First-principles data

Task: estimate the MACE-MPA-0 (machine-learned potential) result for AgBiSb₂Te₄ [Fmmm, orthorhombic].
Answer: conventional cell volume 998.1 Å³ and number of formula units Z 4